Simulation summary

When monoclinic MnNi2Se3 (P2_1/m, monoclinic) is calculated with r²SCAN+rVV10, the magnetization M is 0.00 μ_B/atom.

When MnGa2S4 (I-42m) is calculated with r²SCAN, the magnetization M is 0.00 μ_B/atom.

We ran r²SCAN+rVV10 on rhombohedral Cr4PbSe8 (R-3m, rhombohedral) and found that its magnetization M is 0.81 μ_B/atom.

We ran r²SCAN on AcNi2B2C (I4/mmm) and found that its magnetization M is 0.00 μ_B/atom.